Calculated properties

Compound, Space group, Theory, Remark, EO coefficient r41 [pm/V], EO coefficient r63 [pm/V], EO coefficient r51 [pm/V], EO coefficient r13 [pm/V]
Ag2MgGeS4, "I-4, #82", r²SCAN, signs depend on the cell's orientation, -2.51, -2.40, 0.57, 0.41